1. Al2As3In3Sb2 (space group Imm2, #44): PET-OMat-S (machine-learned potential) unit cell volume 593.1 Å³, number of formula units Z 2
2. Ag2Ir5 (space group I4/mmm, #139): DFT-HSE06 unit cell volume 208.8 Å³, number of atoms in the cell 14
3. Al2N3Sc (space group P-3m1, #164): DFT-PBEsol unit cell volume 55.61 Å³, number of formula units Z 1, volume per atom 9.269 Å³
4. Au2BaSi2 (space group Fmmm, #69): HSEsol unit cell volume 411.4 Å³, number of atoms in the cell 20